DFT results

Compound & Space group & Theory & Calculated bandgap [eV] \\
\hline
CsYMgCl6 & P312 & HSE & 6.69 \\
Sn$_3$WO$_6$ & P$\bar{1}$ & HSE & 2.82 \\